First-principles data

With DFT (r2SCAN), we obtain for BaPtIn$_{2}$Sn (space group I4mm, #107) an elastic constant C$_{11}$ of 97.5 GPa, an elastic constant C$_{12}$ of 30.2 GPa, an elastic constant C$_{13}$ of 52.5 GPa, an elastic constant C$_{33}$ of 97.6 GPa, an elastic constant C$_{44}$ of 24.7 GPa and an elastic constant C$_{66}$ of 27.5 GPa.
With r2SCAN+rVV10, we obtain for Ba$_{3}$Ga$_{2}$Se$_{6}$ (space group C2/c, #15) an elastic constant C$_{46}$ of -1.6 GPa.